Computed values

Within r2SCAN, TiGe (F-43m) is found to have a cell volume V (8 atoms) of 197.7 Å³.
Within SevenNet-0 (machine-learned potential), monoclinic Ba$_8$P$_2$PdPt (C2/m) is found to have a unit-cell volume of 1254 Å³ and a number of formula units Z of 2.
trigonal RhS$_3$Ti (P3) was studied in r2SCAN+rVV10, where its conventional cell volume equals 1003 Å³, its number of atoms in the cell equals 60 and its volume per atom equals 16.71 Å³.
rhombohedral Cl$_6$Cu$_2$Mo (R-3) was studied in r2SCAN+D3(BJ), where its cell volume (hexagonal axes) equals 578.9 Å³ and its number of atoms in the cell equals 27.
SrSnTeO6 (P312) was studied in WC, where its conventional cell volume (Z = 1) equals 130.8 Å³.
A15 Nb$_3$Rh was studied in HSE06, where its unit cell volume equals 134.6 Å³ and its number of atoms in the cell equals 8.
Within r2SCAN, orthorhombic HgMg$_3$S$_3$Se (Amm2) is found to have a cell volume V (16 atoms) of 388.4 Å³.
tetragonal Pd$_{12}$TiY$_3$ (P4/mmm) was studied in r2SCAN, where its unit cell volume (16 atoms) equals 264.8 Å³.
orthorhombic CIrMgMnRu (Pmmm) was studied in PBEsol (remark: not the ground state), where its unit-cell volume (5 atoms) equals 62.79 Å³.
Within r2SCAN, orthorhombic Al$_6$Cu$_6$Y (Immm) is found to have a unit cell volume of 370.8 Å³, a number of atoms in the cell of 26 and a volume per atom of 14.26 Å³.
Within SevenNet-0 (machine-learned potential), tetragonal Ga$_2$Se$_6$Sr$_3$ (I4/mmm) is found to have a cell volume V (Z = 2) of 613.6 Å³ and a volume per atom of 27.89 Å³.
monoclinic BrCa$_4$ISTe (P2/m) was studied in HSE06, where its volume of the unit cell equals 233.7 Å³ and its number of formula units Z equals 1.
Within r2SCAN, rhombohedral Ag$_4$CaGa$_2$Mg (R-3m) is found to have a volume of the unit cell (hexagonal axes, 24 atoms) of 453.6 Å³.
Within PET-OMat-S (machine-learned potential), ScGaAlN3 (P3m1) is found to have a unit-cell volume (6 atoms) of 59.48 Å³.
PbSiAs2 (R3m) was studied in PBE+D3(BJ), where its unit cell volume (hexagonal axes) equals 340.3 Å³ and its number of formula units Z equals 3.
Within PBEsol, tetragonal Nb$_4$NiSn (P4/mcc) is found to have a unit cell volume of 207.3 Å³ and a number of atoms in the cell of 12.